First-principles data

Calculations on orthorhombic Al1 Cu2 O3 (Pmmn, #59) with r2SCAN+U+rVV10 yield a conventional cell volume of 128.3 Å³ and a number of formula units Z of 2.
Calculations on Au2HfAl (Fm-3m) with DFT-LDA yield a conventional cell volume of 273.1 Å³, a number of formula units Z of 4 and a volume per atom of 17.07 Å³.